r²SCAN predicts that the (010) surface of Ho2Ni2Bi in Cmmm has an adsorption energy of OH by r2SCAN of -1.89 eV, an adsorption energy of Cl by r2SCAN of -2.38 eV and an adsorption energy of Cl less that of OH by r2SCAN of -0.489 eV.